Simulation summary

Crystal  Symmetry  System  Functional  Remark  Energy of cleavage [J/m²]
BP  Fmm2  2D form, 2-layer  rev-vdW-DF2  -  0.3
CaBiS2F  P4/nmm  2D form, 2-layer  PET-OMAD-S+D3(BJ) (machine-learned potential)  -  0.9
α-GeSe  Pnma  sheet, 2 layers  rev-vdW-DF2  -  0.5
GaS  P6_3mc  2D form, 3-layer  r²SCAN+D3(BJ)  -  0.3
HfSeTe  P3m1  2D form, 3-layer  PBE+D3(BJ)  -  0.5
HfSSe  P3m1  sheet, 2 layers  PBE  doubtful: it includes the strain energy of another functional's geometry  0.0
2H-WSSe  P6_3mc  2D form, 3-layer  MACE-MPA-0+D3(BJ) (machine-learned potential)  -  0.5
In2SeS  Cm  sheet, 1 layer  PBE+D3(BJ)  -  0.5